DFT results

With GGA-PBE, we obtain for Zn6SSe5 in Cm a cell volume (24 atoms) of 552.1 Å³.
With SCAN+rVV10, we obtain for ZrIBr2 in Cmcm, no. 63 a cell volume of 538.0 Å³ and a number of formula units Z of 4.
Calculations on SnPbGe2Si2 in Cm, no. 8 with r²SCAN yield a cell volume (Z = 4) of 630.6 Å³ and a volume per atom of 26.28 Å³.
Calculations on cotunnite (PbCl2) in Pnma with r²SCAN yield a cell volume of 319.2 Å³ and a number of atoms in the cell of 12.
With SevenNet-l3i5 (machine-learned potential), we obtain for the Ni-Rh-Cu compound NiRhCu8 in P2/m, no. 10 a cell volume (Z = 1) of 120.1 Å³ and a volume per atom of 12.01 Å³.
Calculations on GdScGe in Pnma with r²SCAN yield a cell volume of 281.9 Å³ and a number of atoms in the cell of 12.
With LDA, we obtain for the Ti-Al compound Ti2Al in P6_3/mmc, no. 194 a cell volume (6 atoms) of 94.12 Å³.
Calculations on Sn4Te3S2Se3 in Cm with r2SCAN+D3(BJ) yield a cell volume of 673.0 Å³ and a number of atoms in the cell of 24.
With GGA-PBEsol, we obtain for Ag2TlPO4 in I-42m, no. 121 a cell volume of 232.6 Å³, a number of formula units Z of 2 and a volume per atom of 14.54 Å³.
With r²SCAN, we obtain for Ru2Co2PtNi in P4/mmm a cell volume (Z = 1) of 77.09 Å³.
Calculations on Li3PO4 in I-42m with MACE-MPA-0 (machine-learned potential) yield a cell volume of 162.3 Å³ and a number of formula units Z of 2.
With r2SCAN+rVV10, we obtain for PbZr3O2 in Immm a cell volume of 199.4 Å³ and a number of atoms in the cell of 12.
With r²SCAN, we obtain for Ti2Ta2Mo3Si2N10 in R3m, no. 160 a cell volume (hexagonal axes) of 589.9 Å³, a number of formula units Z of 3 and a volume per atom of 10.35 Å³.
Calculations on Cs3Rb5S4 in Pm with HSE06 yield a cell volume (12 atoms) of 460.4 Å³.
Calculations on fluorite-type LaH2 in Fm-3m with revPBE+D3 yield a cell volume of 174.0 Å³ and a number of formula units Z of 4.
Calculations on Nb2WMo4 in Fmm2 with r²SCAN yield a cell volume (28 atoms) of 455.9 Å³.
With HSE06, we obtain for the magnesium ruthenium molybdenum oxide Mg23RuMo8O48 in R3, no. 146 a cell volume (hexagonal axes, Z = 3) of 2506 Å³.
With r²SCAN, we obtain for the lithium tantalum sulfide LiTaS3 in Pnma, no. 62 a cell volume (20 atoms) of 379.1 Å³ and a volume per atom of 18.96 Å³.
Calculations on Eu in Im-3m with vdW-DF3-opt2 yield a cell volume of 77.30 Å³ and a number of atoms in the cell of 2.
With GGA-PBE, we obtain for VMoAs2 in P-3m1 a cell volume of 63.06 Å³ and a number of atoms in the cell of 4.
With HSE06, we obtain for InAlPAs in P222_1, no. 17 a cell volume of 192.8 Å³ and a number of formula units Z of 2.
Calculations on Zr2PS2 in C2/m, no. 12 with r2SCAN+D3(BJ) yield a cell volume of 208.1 Å³, a number of formula units Z of 2 and a volume per atom of 20.81 Å³.
With OFR2, we obtain for Hg2Zn4Se3Te3 in P3m1, no. 156 a cell volume (12 atoms) of 326.5 Å³.
With r2SCAN+rVV10, we obtain for Rb2PdI5Br in I4mm, no. 107 a cell volume of 667.1 Å³, a number of atoms in the cell of 18 and a volume per atom of 37.06 Å³.